## CrAsS3 (space group Pnma), at 300 K
r²SCAN+rVV10 results
median phonon MFP for thermal transport: 22 nm
thermal-conductivity-weighted median phonon group velocity: 2.3 km s⁻¹
κ-weighted median phonon relaxation time: 9.0 ps

## hexagonal ZnWN2 (space group P6_3/mmc, no. 194), at a temperature of 600 K
r2SCAN results
median phonon MFP for thermal transport: 7.7 nm
thermal-conductivity-weighted median phonon group velocity: 2.8 km s⁻¹
κ-weighted median phonon relaxation time: 2.6 ps